First-principles data

Ti6Ir2In (space group No. 12) | r2SCAN | electrons per atom (filled shells, In 5p) 2.7 | band centre from the Fermi level (filled shells, In 5p) -2.95 eV
GdScSb (space group No. 129) | r2SCAN+rVV10 | electrons per atom (filled shells, Sb 5s) 1.5 | band centre from the Fermi level (filled shells, Sb 5s) -9.99 eV | electrons per atom (filled shells, Sb 5p) 3.8 | band centre from the Fermi level (filled shells, Sb 5p) -3.25 eV
KCu2H3Se2O10 (space group No. 12) | r2SCAN+U | electrons per atom (filled shells, K 3p) 6.0 | band centre from the valence band top (filled shells, K 3p) -10.76 eV | electrons per atom (filled shells, Cu 3d) 9.2 | band centre from the valence band top (filled shells, Cu 3d) -3.21 eV | electrons per atom (filled shells, H 1s) 0.3 | band centre from the valence band top (filled shells, H 1s) -7.00 eV
RbAu2Tl2 (space group C2/m) | r2SCAN | electrons per atom (filled shells, Tl 6p) 1.8 | band centre from the Fermi level (filled shells, Tl 6p) -2.70 eV
CeCrP2N6 (space group No. 15) | r2SCAN | electrons per atom (filled shells, Ce 5d) 1.5 | band centre from the Fermi level (filled shells, Ce 5d) -3.69 eV | electrons per atom (filled shells, Ce 4f) 1.0 | band centre from the Fermi level (filled shells, Ce 4f) -1.46 eV | electrons per atom (filled shells, Cr 3d) 4.3 | band centre from the Fermi level (filled shells, Cr 3d) -2.71 eV
NiSnTeO6 (space group No. 163) | r2SCAN+U | electrons per atom (filled shells, Ni 3d) 8.2 | band centre from the valence band top (filled shells, Ni 3d) -2.61 eV | electrons per atom (filled shells, Sn 5s) 0.6 | band centre from the valence band top (filled shells, Sn 5s) -6.54 eV | electrons per atom (filled shells, Sn 5p) 0.9 | band centre from the valence band top (filled shells, Sn 5p) -4.11 eV
Ba3YAl2O8 (space group P2/c) | r2SCAN | electrons per atom (filled shells, O 2p) 5.2 | band centre from the valence band top (filled shells, O 2p) -1.43 eV
Ca2ScPt7Ge3 (space group No. 119) | r2SCAN | electrons per atom (filled shells, Sc 3d) 1.8 | band centre from the Fermi level (filled shells, Sc 3d) -3.13 eV | electrons per atom (filled shells, Pt 5d) 9.1 | band centre from the Fermi level (filled shells, Pt 5d) -3.58 eV | electrons per atom (filled shells, Ge 4s) 1.5 | band centre from the Fermi level (filled shells, Ge 4s) -9.42 eV
ScZrCoZn (space group No. 216) | r2SCAN | electrons per atom (filled shells, Sc 3d) 2.0 | band centre from the Fermi level (filled shells, Sc 3d) -1.77 eV | electrons per atom (filled shells, Zr 4d) 3.5 | band centre from the Fermi level (filled shells, Zr 4d) -1.92 eV | electrons per atom (filled shells, Co 3d) 7.8 | band centre from the Fermi level (filled shells, Co 3d) -2.32 eV
Te (space group R-3m) | r2SCAN+rVV10 | electrons per atom (filled shells, Te 5s) 1.9 | band centre from the Fermi level (filled shells, Te 5s) -11.63 eV | electrons per atom (filled shells, Te 5p) 4.0 | band centre from the Fermi level (filled shells, Te 5p) -3.41 eV
Sc4GeSe2S (space group P2/m) | r2SCAN | electrons per atom (filled shells, Sc 3d) 1.9 | band centre from the Fermi level (filled shells, Sc 3d) -3.15 eV | electrons per atom (filled shells, Ge 4s) 1.4 | band centre from the Fermi level (filled shells, Ge 4s) -8.98 eV | electrons per atom (filled shells, Ge 4p) 3.4 | band centre from the Fermi level (filled shells, Ge 4p) -2.36 eV
BaMg2F6 (space group No. 123) | r2SCAN | electrons per atom (filled shells, Ba 5p) 5.9 | band centre from the valence band top (filled shells, Ba 5p) -8.34 eV | electrons per atom (filled shells, F 2p) 5.8 | band centre from the valence band top (filled shells, F 2p) -1.26 eV
SrNpHfO6 (space group No. 163) | r2SCAN+U | electrons per atom (filled shells, Np 6d) 1.6 | band centre from the valence band top (filled shells, Np 6d) -3.32 eV | electrons per atom (filled shells, Np 5f) 3.5 | band centre from the valence band top (filled shells, Np 5f) -1.41 eV | electrons per atom (filled shells, Hf 5d) 1.7 | band centre from the valence band top (filled shells, Hf 5d) -2.91 eV
Sr2Rh4BiAs3 (space group No. 115) | r2SCAN | electrons per atom (filled shells, As 4s) 1.7 | band centre from the Fermi level (filled shells, As 4s) -11.75 eV | electrons per atom (filled shells, As 4p) 3.7 | band centre from the Fermi level (filled shells, As 4p) -4.10 eV
LiCN (space group No. 62) | r2SCAN | electrons per atom (filled shells, C 2p) 2.4 | band centre from the valence band top (filled shells, C 2p) -0.98 eV | electrons per atom (filled shells, N 2p) 3.8 | band centre from the valence band top (filled shells, N 2p) -1.78 eV
CaPdSn4 (space group No. 65) | r2SCAN | electrons per atom (filled shells, Pd 4d) 9.3 | band centre from the Fermi level (filled shells, Pd 4d) -3.75 eV | electrons per atom (filled shells, Sn 5s) 1.6 | band centre from the Fermi level (filled shells, Sn 5s) -7.06 eV | electrons per atom (filled shells, Sn 5p) 2.7 | band centre from the Fermi level (filled shells, Sn 5p) -2.78 eV
YIrBi (space group No. 216) | r2SCAN+rVV10 | electrons per atom (filled shells, Bi 6p) 3.4 | band centre from the Fermi level (filled shells, Bi 6p) -3.03 eV
ThGeI6 (space group No. 162) | r2SCAN+rVV10 | electrons per atom (filled shells, I 5p) 5.2 | band centre from the valence band top (filled shells, I 5p) -1.77 eV
Ni2ScAsO6 (space group No. 146) | r2SCAN+U | electrons per atom (filled shells, As 4p) 1.1 | band centre from the valence band top (filled shells, As 4p) -5.99 eV | electrons per atom (filled shells, O 2p) 5.1 | band centre from the valence band top (filled shells, O 2p) -3.18 eV
Nb2OTe4Cl10 (space group No. 2) | r2SCAN+rVV10 | electrons per atom (filled shells, Nb 4d) 2.9 | band centre from the valence band top (filled shells, Nb 4d) -3.73 eV | electrons per atom (filled shells, O 2p) 4.7 | band centre from the valence band top (filled shells, O 2p) -4.15 eV | electrons per atom (filled shells, Te 5s) 1.9 | band centre from the valence band top (filled shells, Te 5s) -10.47 eV
Y2Pd3AuAl4 (space group No. 115) | r2SCAN | electrons per atom (filled shells, Y 4d) 1.9 | band centre from the Fermi level (filled shells, Y 4d) -2.19 eV | electrons per atom (filled shells, Pd 4d) 9.3 | band centre from the Fermi level (filled shells, Pd 4d) -3.73 eV | electrons per atom (filled shells, Au 5d) 9.6 | band centre from the Fermi level (filled shells, Au 5d) -5.56 eV
ZnCr3(SO4)6 (space group No. 146) | r2SCAN+U | electrons per atom (filled shells, O 2p) 4.9 | band centre from the Fermi level (filled shells, O 2p) -3.52 eV
Ag5Au6Ga (space group Cmmm) | r2SCAN | electrons per atom (filled shells, Ag 4d) 9.9 | band centre from the Fermi level (filled shells, Ag 4d) -4.70 eV | electrons per atom (filled shells, Au 5d) 9.7 | band centre from the Fermi level (filled shells, Au 5d) -4.48 eV | electrons per atom (filled shells, Ga 4s) 1.5 | band centre from the Fermi level (filled shells, Ga 4s) -6.36 eV
Pd2Pt9In (space group No. 123) | r2SCAN | electrons per atom (filled shells, In 5p) 2.1 | band centre from the Fermi level (filled shells, In 5p) -4.86 eV